Simulation summary

compound, space group, method, remark, result
Y5In2O2, Imma, r2SCAN+rVV10, -, unit cell volume 842.8 Å³; number of formula units Z 4
NbMo3S4Se4, Cm, r2SCAN+D3(BJ), -, cell volume V (Z = 2) 466.8 Å³; volume per atom 19.45 Å³
CrTaO4, Cmmm, PBEsol, -, volume of the conventional unit cell 128.6 Å³; number of formula units Z 2
CaCu4Cd, F-43m, PBEsol+D3(BJ), -, conventional cell volume 344.8 Å³; number of formula units Z 4; volume per atom 14.37 Å³
Cs2PdC2, P-3m1, PET-MAD-S 1.6+D3(BJ) (machine-learned potential), -, conventional cell volume 143.5 Å³; number of formula units Z 1
In4N3Sb, Pm, GFN1-xTB (tight binding), doubtful: it relaxed to a cell whose proportions differ from the given one's by over 8%, volume of the unit cell (Z = 1) 155.0 Å³; volume per atom 19.38 Å³
Cs3AuBr2, Immm, MACE-MPA-0 (machine-learned potential), -, conventional cell volume 589.1 Å³; number of atoms in the cell 12
TiPdSi2, Pmmm, PBEsol, -, unit cell volume (4 atoms) 55.33 Å³; volume per atom 13.83 Å³
ZnN6, C2, r2SCAN+rVV10, -, unit cell volume 378.8 Å³; number of formula units Z 4
Sc6Ag2Ga3Sn, I4mm, HSE06, -, unit cell volume (Z = 2) 478.6 Å³
IrAsTe, Pmn2_1, r²SCAN, -, unit cell volume 124.0 Å³; number of formula units Z 2; volume per atom 20.67 Å³
In4Te2S, R-3m, r2SCAN+rVV10, -, cell volume V (hexagonal axes) 579.8 Å³; number of formula units Z 3; volume per atom 27.61 Å³
In4BSb5, Imm2, PET-OMAD-S (machine-learned potential), -, unit cell volume 609.8 Å³; number of formula units Z 2
MgGa2O4, R3m, GFN1-xTB (tight binding), -, "unit cell volume (hexagonal axes, Z = 6) 454.4 Å³"
Ag2Y, Fd-3m, PET-OMat-S (machine-learned potential), -, cell volume (Z = 8) 526.0 Å³; volume per atom 21.92 Å³
LaCd2HgSi, I4mm, HISS, -, conventional cell volume 232.5 Å³; number of atoms in the cell 10